Simulation summary

Formula & Symmetry & System & Method & Remark & Result \\
\hline
Ta4W4TiRu & P-1 & - & PET-OMat-S (machine-learned potential) & - & transverse acoustic velocity v_T in polycrystalline form 2.273 km/s; elastic Debye temperature θ_D 297.4 K \\
NiMnF6 & R-3 & - & r²SCAN+U & - & Wulff shape elongation 1.01; ECS flatness 1; area fraction of the dominant facet family in the Wulff shape 94 %; weighted surface energy of the Wulff shape 0.48 J/m^2; formation energy E_f of 5 nm NPs -2.413 eV atom⁻¹; sphericity Ψ of the equilibrium particle shape 0.829 \\
Ag4AlF7 & C2/m & - & DFT-r2SCAN & elastically unstable & C44 17.8 GPa; C55 8.2 GPa; C66 -1.7 GPa; C15 -2.4 GPa; C25 -5.8 GPa; C35 -13.4 GPa \\
RbNaPuCl6 & P-31c & - & r²SCAN+U & - & minimum plutonium–chlorine bond distance d_min 2.61 Å; minimum sodium–chlorine bond distance d_min 2.80 Å; minimum rubidium–chlorine bond distance d_min 3.30 Å \\
In4Al3NAs6 & R3m & (0001) biaxial strain, ε = +3% & PET-OMAD-S+D3(BJ) (machine-learned potential) & - & strain-induced change in total energy 16.44 meV/atom; direction-averaged in-plane stress σ_ip (positive for tension) 3.673 GPa \\
BaSi4O9 & P-6c2 & K on Ba's site & r²SCAN with HSE06 band edges & further charges may be stable & N_unpaired (q = 0) 1; N_unpaired (q = -1) 0.00 \\
Ba2MnTaO6 & C2/c & - & DFT-HSE06 & - & calculated band gap 2.7 eV \\
Sr3B2S6 & C2/c & self-trapped hole & DFT-r2SCAN & - & energy gain of the trapped state over the delocalized state 0.27 eV; trap level above the valence band edge 0.97 eV; energy cost of the lattice distortion 0.70 eV \\